Simulation summary

Calculations on K2NaAg2Cl7 (space group I4/mmm) with r2SCAN+rVV10 yield a heat of formation of -1.4 eV atom⁻¹.

Calculations on Al 2p3/2 core electrons in purple plague (AuAl2) (space group Fm-3m) with HSE06 hybrid DFT yield a XPS binding energy referenced to E_F of 73.10 eV.